Computed values

* MgSc2S4 thiospinel: TASK calculated excess of the least direct gap over the band gap in TASK 0.00 eV
* trigonal In2WO4 [P-3m1, trigonal]: TASK calculated excess of the least direct gap over the band gap in TASK 0.45 eV
* orthorhombic ThNb2WO10 [Cmm2, orthorhombic]: TASK calculated excess of the least direct gap over the band gap in TASK 0.02 eV
* 2H-WSeS [P63mc]: TASK calculated excess of the least direct gap over the band gap in TASK 0.53 eV
* pyrite FeS2: TASK calculated excess of the least direct gap over the band gap in TASK 0.08 eV
* Sc2S3 [Fddd]: TASK calculated excess of the least direct gap over the band gap in TASK 0.04 eV